{"compound": "MgHgSn2P4", "space_group": "I-4", "system": "La on Hg's site, in the growth that favours it most", "method": "r2SCAN+rVV10 with HSE06 band edges", "formation energy with Fermi level at valence band top (charge +1) [eV]": 0.69, "formation energy with Fermi level at valence band top (charge 0) [eV]": 2.02, "formation energy with Fermi level at valence band top (charge -1) [eV]": 4.10}
{"compound": "Rb2Pt3S4", "space_group": "Fmmm", "system": "Cl on S's site, in the growth that favours it most", "method": "r2SCAN+rVV10 with HSE06 band edges", "formation energy with Fermi level at valence band top (charge +1) [eV]": 1.47, "formation energy with Fermi level at valence band top (charge 0) [eV]": 2.68, "formation energy with Fermi level at valence band top (charge -1) [eV]": 4.04, "formation energy with Fermi level at valence band top (charge -2) [eV]": 6.49}
{"compound": "LaMg2NbN4", "space_group": "#31", "system": "nitrogen vacancy (VN), site 4b at 0.22 0.66 0.61, in the growth that favours it most", "method": "r2SCAN with HSE06 band edges", "remark": "further charges may be stable", "formation energy with Fermi level at valence band top (charge +3) [eV]": -2.00, "formation energy with Fermi level at valence band top (charge +2) [eV]": -1.88, "formation energy with Fermi level at valence band top (charge +1) [eV]": -0.84, "formation energy with Fermi level at valence band top (charge 0) [eV]": 1.95, "formation energy with Fermi level at valence band top (charge -1) [eV]": 5.20, "formation energy with Fermi level at valence band top (charge -2) [eV]": 8.79}
{"compound": "wurtzite ZnTe", "system": "indium on the zinc site (InZn), in the growth that favours it most", "method": "r2SCAN+rVV10 with HSE06 band edges", "remark": "further charges may be stable", "formation energy with Fermi level at valence band top (charge +1) [eV]": -0.53, "formation energy with Fermi level at valence band top (charge -1) [eV]": 2.86}
{"compound": "Mg2GaSbN4", "space_group": "#31", "system": "oxygen on the nitrogen site (ON), site 2a at 0 0.34 0.13, in equilibrium with the phases into which the crystal would decompose", "method": "r2SCAN with HSE06 band edges", "remark": "further charges may be stable", "formation energy with Fermi level at valence band top (charge -1) [eV]": 4.90}
{"compound": "La3YO6", "space_group": "Ia-3", "system": "Mg on Y's site, in the growth that favours it most", "method": "r2SCAN with HSE06 band edges", "remark": "further charges may be stable", "formation energy with Fermi level at valence band top (charge +1) [eV]": 1.81, "formation energy with Fermi level at valence band top (charge 0) [eV]": 2.66, "formation energy with Fermi level at valence band top (charge -1) [eV]": 3.71}
{"compound": "AgZn2AlTe4", "space_group": "I-42m", "system": "In on Zn's site, in the growth that favours it most", "method": "r2SCAN+rVV10 with HSE06 band edges", "formation energy with Fermi level at valence band top (charge +1) [eV]": -0.55, "formation energy with Fermi level at valence band top (charge -1) [eV]": 2.74}
{"compound": "Zn4P6ON12", "space_group": "#217", "system": "hydrogen interstitial defect (H_{i}), in the growth that favours it most", "method": "r2SCAN with HSE06 band edges", "formation energy with Fermi level at valence band top (charge +1) [eV]": -1.06, "formation energy with Fermi level at valence band top (charge -1) [eV]": 5.10}
{"compound": "SrIn2S4", "space_group": "Fddd", "system": "N on S's site, site 32h at 0.01 0.0 0.16, in the growth that favours it most", "method": "r2SCAN+rVV10 with HSE06 band edges", "formation energy with Fermi level at valence band top (charge +3) [eV]": 2.55, "formation energy with Fermi level at valence band top (charge +2) [eV]": 2.31, "formation energy with Fermi level at valence band top (charge +1) [eV]": 3.47, "formation energy with Fermi level at valence band top (charge 0) [eV]": 3.23, "formation energy with Fermi level at valence band top (charge -1) [eV]": 4.41}
{"compound": "CdZn3Se4", "space_group": "P-43m", "system": "Cd vacancy, in the growth that favours it most", "method": "r2SCAN with HSE06 band edges", "remark": "further charges may be stable", "formation energy with Fermi level at valence band top (charge +2) [eV]": 1.53, "formation energy with Fermi level at valence band top (charge 0) [eV]": 2.09, "formation energy with Fermi level at valence band top (charge -1) [eV]": 2.40, "formation energy with Fermi level at valence band top (charge -2) [eV]": 3.41}
{"compound": "KTbS2", "space_group": "#166", "system": "sulfur interstitial (S_{i}), in the growth that favours it most", "method": "r2SCAN+rVV10 with HSE06 band edges", "remark": "further charges may be stable", "formation energy with Fermi level at valence band top (charge +3) [eV]": 1.07, "formation energy with Fermi level at valence band top (charge +2) [eV]": 0.59, "formation energy with Fermi level at valence band top (charge +1) [eV]": 1.01, "formation energy with Fermi level at valence band top (charge 0) [eV]": 1.48, "formation energy with Fermi level at valence band top (charge -2) [eV]": 7.48}
{"compound": "Cu6As4S9", "space_group": "P1", "system": "F on S's site, site 1a at 0.25 0.49 1.01, in the growth that favours it most", "method": "r2SCAN with HSE06 band edges", "remark": "further charges may be stable", "formation energy with Fermi level at valence band top (charge +1) [eV]": 2.07, "formation energy with Fermi level at valence band top (charge 0) [eV]": 1.50, "formation energy with Fermi level at valence band top (charge -1) [eV]": 1.80}